compound	symmetry	theory	DOS at E_F [per eV per atom]
CaLaGa2	Fm-3m	r²SCAN	0.65